DFT results

Within r2SCAN+rVV10, BiInTe (Pnma) is found to have a cell volume V of 414.6 Å³ and a number of atoms in the cell of 12. ZrTiAl6 (P4/mmm) was studied in r²SCAN, where its volume of the unit cell equals 130.2 Å³, its number of formula units Z equals 1 and its volume per atom equals 16.27 Å³. K2MgZrO4 (F-43m) was studied in GGA-PBE, where its volume of the unit cell (Z = 4) equals 713.8 Å³. Ge₅STe₄ (No. 8) was studied in GGA-PBE, where its cell volume equals 531.3 Å³, its number of formula units Z equals 2 and its volume per atom equals 26.56 Å³.